When Ir1 Ni9 Pt2 (P4/mmm) is calculated with r2SCAN meta-GGA, the elastic shear modulus is 95.8 GPa, the modulus of elasticity in tension is 252 GPa, the Poisson's ratio (μ) is 0.32, the density is 13 g/cm3, the incompressibility K is 228 GPa and the universal anisotropy index A^U is 0.41.